Simulation summary

r²SCAN gives Ba2Mn2OSe2F2 (I4/mmm, #139) (at 300 K) a median mean free path (MFP) of heat-conducting phonons of 8.5 nm, a median speed of heat-carrying phonons of 2.0 km s⁻¹ and a κ-weighted median phonon relaxation time of 4.5 ps.
r²SCAN predicts that a Bi2Cu2O2TeS(1 0 0) slab (P4mm, #99) (top layer BiCuOTe, then BiCuOS, from the bulk band edges) has a conduction band minimum below the vacuum level of 3.88 eV.
r²SCAN gives D022 VNi3 (I4/mmm) a percent expansion of the a axis for 1% volume expansion of 0.34 and a Δc/c0 in percent at a ΔV/V0 of 1% of 0.33.
r²SCAN predicts that CrRh4CuAl2 (P4/mmm, #123) has a n(Al 3p) per atom summed over filled states of 2.1 and an occupied Al 3p band center relative to the Fermi level of -3.85 eV.
r²SCAN+rVV10 predicts that Rb3Ce2ZrS6 (C2/m, #12) has a Ce local moment of 1.05 μB and a Zr local moment of 0.34 μB.
r²SCAN predicts that glassy Mo57W43 (at.%) (remark: a learned potential made the glass; some cells are partly ordered) has a harmonic specific heat at 100 K of 0.125 J g⁻¹ K⁻¹, a harmonic specific heat at 150 K of 0.154 J g⁻¹ K⁻¹, a harmonic specific heat at 200 K of 0.167 J g⁻¹ K⁻¹, a harmonic specific heat at 250 K of 0.173 J g⁻¹ K⁻¹, a harmonic specific heat at 300 K of 0.177 J g⁻¹ K⁻¹ and a harmonic specific heat at 400 K of 0.181 J g⁻¹ K⁻¹.
r²SCAN gives PbCdOCl2 (P21/c, #14) (at 300 K) an intragrain lattice thermal conductivity along a for a grain size of 100 nm of 0.63 W m⁻¹ K⁻¹, a lattice thermal conductivity along the b axis within a single 100 nm grain of 0.51 W m⁻¹ K⁻¹ and a lattice contribution to the thermal conductivity along c within one grain of size 100 nm of 1.1 W m⁻¹ K⁻¹.
r²SCAN+U gives LaCu3Rh4O12 (Im-3) a CIELAB lightness L* of 68, an a* of -3, a color parameter b* of 1 and a colour coordinate C* (CIELAB) of 3.
r²SCAN predicts that the (111) surface of Sr2NdRuO6 (P21/c) (remark: 4f levels left out) has a surface IP of 5.00 eV.
r²SCAN predicts that CaNbRh2 (P4/mmm, #123) has a 11 component of the elastic stiffness tensor in Voigt notation of 191 GPa, a 12 component of the elastic stiffness tensor in Voigt notation of 104 GPa, a 13 component of the elastic stiffness tensor in Voigt notation of 68.1 GPa, a 33 component of the elastic stiffness tensor in Voigt notation of 177 GPa, a 44 component of the elastic stiffness tensor in Voigt notation of 36.6 GPa and a 66 component of the elastic stiffness tensor in Voigt notation of 44.9 GPa.
r²SCAN+rVV10 predicts that Be6CdH12 (R-3, #148) has an effective mass of electrons of 0.59 m₀.
r²SCAN+rVV10 predicts that Ba2SrInO (P4/mmm, #123) has a bulk modulus B0 of 39 GPa.
r²SCAN with HSE06 band edges gives In on Cd's site in Cd3ZnS4 (P-43m) (in the growth that favours it most) an E_f(q = +1, EF = E_VBM) of -1.71 eV and an E_f(q = 0, EF = E_VBM) of 0.59 eV.
r²SCAN gives cristobalite-type boron phosphate (I-4, #82) (at 8 GPa) a dilatation ΔV/V of -10.62 %.
GGA-PBEsol predicts that Hf3Zn2Sn (P4/mmm, #123) has a lowest zone-center optical phonon frequency (negative if imaginary) of 43.92 1/cm, a phonon-limited in-plane resistivity ρab at 300 K of 31.60 μΩ·cm, a 300 K lattice-scattering resistivity along c of 93.90 μΩ·cm, a λe-ph of 0.514 and a 300 K electron mean free path of 3.518 nm.
r²SCAN+U predicts that Ca8Mn5Ti3O24 (P4/mmm) has an energy above the hull (EAH) of 61 meV per atom and a volumetric mass density of 4.32 g/cm3.
DD-r²SCANH gives Sc2AlF9 (P-3m1, #164) a calculated Eg of 13.43 eV.
r²SCAN predicts that K2Li2PuO4 (C2/m) has a hole mass 4° off the a-axis of 9.7 m₀.
r²SCAN gives CdGeIn2O5 (P3m1, #156) a calculated smallest direct gap of 1.258 eV.
r²SCAN+rVV10 predicts that the (10-1) surface of C6H12N2O6P2Zn2 (P21/c) (ending in H over half a plane of C, N and OH) has a filled surface-state level above Ev of 0.62 eV, an energy separation of unfilled surface states below the conduction-band bottom of 2.49 eV and a tensile surface stress τ averaged over in-plane directions of 0.2 N/m.
PET-OMat-S (machine-learned potential) gives chalcopyrite zinc silicon arsenide (I-42d, #122) a ΔEf of -0.19 eV/atom. Measurements on it find a formation enthalpy of -92.9 kJ/mol.
r²SCAN gives Ba4SrHf5O15 (R-3m, #166) (remark: has imaginary modes; without LO-TO splitting) a highest-frequency Γ mode without LO–TO splitting of 825 1/cm.
r²SCAN gives V3Mo2Rh (P4/mmm, #123) a mean V Bader volume of 10.4 Å^3, a mean Mo Bader volume of 17.3 Å^3 and a mean Rh Bader volume of 18.7 Å^3.
HSE06+D3 gives rutile tin dioxide (remark: of the electrons alone, at long wavelengths) a refractive index n of 1.96 and an optical birefringence of 0.0923. In experiments on SnO2 (P42/mnm), the refractive index is 2.04 (cassiterite, single crystal, at 589 nm, mean of the principal indices) and the size of the birefringence is 0.097 (cassiterite (rutile), at 589 nm).
r²SCAN gives Rh5PdIn6 (Cmmm) a cell volume per atom of 16.6 Å^3/atom.
r²SCAN gives Tb2CdGe2 (P4/mbm, #127) a ρλ along the worst axis of 40.8 ×10⁻¹⁶ Ω m².
r²SCAN+rVV10 gives RbAgB2Br8 (R-3, #148) a Rb-site Vzz of 0.00 ×10²¹ V/m², an Ag-site Vzz of -1.24 ×10²¹ V/m², an Ag-site field-gradient asymmetry parameter of 0.00, a B-site Vzz of -0.129 ×10²¹ V/m², a B-site field-gradient asymmetry parameter of 0.00 and a B NQCC (absolute value) of 0.127 MHz.
r²SCAN+rVV10 gives amorphous Ge31Sb31Se38 (remark: a learned potential made the glass) a harmonic specific heat at 500 K of 0.272 J g⁻¹ K⁻¹ and a harmonic specific heat at 600 K of 0.273 J g⁻¹ K⁻¹.
r²SCAN gives Hf3Zr2Pt2 (C2/m, #12) a reflectivity at 450 nm of 52 %, a reflectivity at 550 nm of 54 %, a reflectivity at 633 nm of 56 % and a reflectivity at 650 nm of 56 %.
r²SCAN predicts that AgSn4 (Ccce, #68) has an elastic shear modulus of 10 GPa and a Young's modulus of 30 GPa.
r²SCAN+rVV10 gives La6Se5 (C2/m, #12) a density of states at the Fermi level of 0.61 per eV per atom.
r²SCAN+rVV10 predicts that Sr3InO (C2/c, #15) has a density of states at the Fermi level of 0.35 per eV per atom.